First-principles data

Crystal, Space group, Method, Remark, Result
monoclinic In3AlP2As2, "Cm, monoclinic", DFT (PBEsol), -, unit-cell volume 404.7 Å³; number of atoms in the cell 16
cubic NaCuZn2H6, "Fm-3m, cubic", SCAN, -, unit-cell volume (40 atoms) 356.1 Å³
tetragonal CGeSi14, "P-42m, tetragonal", DFT (PBEsol), -, unit-cell volume (Z = 1) 300.2 Å³; volume per atom 18.76 Å³
hexagonal SrPt2Zn3, "P6/mmm, hexagonal", MS-PBEl, -, unit-cell volume 109.5 Å³; number of atoms in the cell 6
orthorhombic Hf3Co4Si4, "Immm, orthorhombic", r2SCAN meta-GGA, -, unit-cell volume (22 atoms) 301.6 Å³
trigonal Co3Ti2Si, "P-3m1, trigonal", DFT-LDA, doubtful, unit-cell volume (Z = 1) 69.16 Å³
CaMnO2, R-3m, r²SCAN+U, -, "unit-cell volume (hexagonal axes, Z = 3) 147.2 Å³; volume per atom 12.27 Å³"
hexagonal WMoN2, "P6_3/mmc, hexagonal", DFT (PBE), -, unit-cell volume 81.54 Å³; number of formula units Z 2; volume per atom 10.19 Å³